Computed values

In2Y4CN (space group P-3m1) by DFT (r2SCAN) → reflection dip wavelength λ_dip 400 nm, minimum reflectance of the dip 28 %